Computed values

With r2SCAN+U, we obtain for Ca2Cr3O8 in P-1 (at T = 600 K) a κ_ph of 4.9 W m⁻¹ K⁻¹, a lattice contribution to thermal conductivity in the isotopically pure limit of 4.9 W m⁻¹ K⁻¹, a κ_lat (grain size 100 nm) of 3.8 W m⁻¹ K⁻¹, a phonon thermal diffusivity of 1.5 mm²/s, an isochoric heat capacity Cv of 3.26 MJ/(m³ K) and a heat-capacity-weighted phonon–phonon linewidth in per cent of frequency of 3.6. With r2SCAN, we obtain for KMgMnAs2 in I-4m2 a cell volume per atom of 24.9 Å³/atom. Calculations on the Mössbauer signal from 121Sb nuclei in TiSb (titanium monoantimonide) in P6_3/mmc with r2SCAN yield an average isomer shift relative to InSb of 1.31 mm/s. Calculations on BaAg2O2 in I4_1/amd with r2SCAN yield a hydrostatic pressure coefficient of the energy gap of 3.1 meV/GPa, a calculated change in band gap per unit volumetric strain of -0.18 eV, a calculated dE_g^dir/d ln V of -0.18 eV and a bulk modulus B of 59.2 GPa. With r2SCAN+rVV10, we obtain for the Sc3MgN(100) surface in Pm-3m a surface formation energy of 1.41 J m⁻². With r2SCAN, we obtain for LiSr2ScB4O10 in P2_1/c a formation energy from the elements of -3.01 eV/atom. Calculations on BiVO4 (BVO) in Pnna with r2SCAN yield a conduction-band effective mass along b of 1.6 m₀, a m_e* along a of 4.0 m₀ and an electron effective mass along c of 7.1 m₀. Calculations on V2FePd5 in Pbam with r2SCAN yield a saturation magnetic polarisation J_s of 0.071 T and a degree of spin polarisation at the Fermi energy of 75 %. Calculations on Si2GeAl in Cm with HSE06 yield a formation energy from the elements of 0.30 eV/atom. With r2SCAN, we obtain for Pd2Ag2AuIn2 in C2/m an occupation n_4d per Pd atom of 9.4, a Pd 4d-band center vs. E_F (occupied states) of -2.64 eV, an occupation n_4d per Ag atom of 9.8, an Ag 4d-band center vs. E_F (occupied states) of -4.91 eV, an occupation n_5d per Au atom of 9.7 and an Au 5d-band center vs. E_F (occupied states) of -4.71 eV. With r2SCAN with HSE06 band edges, we obtain for a substitutional fluorine impurity at the oxygen site in Ga3O3(PO4) in R3m (9b site (0.21, 0.79, 0.77), under growth conditions most favorable to the defect) a defect formation energy at mid-gap of -0.18 eV. Calculations on BaTeS3 in Pnma with r2SCAN+rVV10 yield an average linear thermal expansion coefficient at 100 K of 17.2 ppm/°C, an average linear thermal expansion coefficient at 200 K of 19.7 ppm/°C, an average linear thermal expansion coefficient at 300 K of 20.0 ppm/°C, an average linear thermal expansion coefficient at 400 K of 20.0 ppm/°C and an average linear thermal expansion coefficient at 500 K of 21.0 ppm/°C.